DFT results

Calculations on IrF$_{3}$ in R$\bar{3}$c with DFT (PBEsol) (remark: doubtful) yield a mean electronic relative permittivity of 6.803 and a long-wavelength refractive index (mean over directions) of 2.608.
Calculations on Zr2FeGe2 in P4/mbm with r2SCAN with spin–orbit coupling yield a magnetic anisotropy constant of -0.86 MJ/m³ and a magnetic anisotropy energy of -0.47 meV per magnetic atom.